Computed values

HSE gives TlBeInF4 in P21/m a calculated least direct gap of 2.84 eV, a calculated band gap with spin-orbit coupling of 2.36 eV and a calculated least direct gap with spin-orbit coupling of 2.79 eV.

r2SCAN with HSE06's shift predicts that amorphous Se-Te-Ge (34 at.% Te and 26 at.% Ge, balance Se) (remark: a learned potential made the glass) has a refractive index at 1550 nm of 3.155.

HSE predicts that Mg2NbNi3Sb3 in Cc has a calculated least direct gap of 0.68 eV, a calculated band gap with spin-orbit coupling of 0.66 eV and a calculated least direct gap with spin-orbit coupling of 0.68 eV.

r2SCAN+rVV10 predicts that the NbSi2(10-11)/Rb2PtS2(011) interface (remark: this method failed a lab check: work of separation) has a work of separation of 0.523 J/m².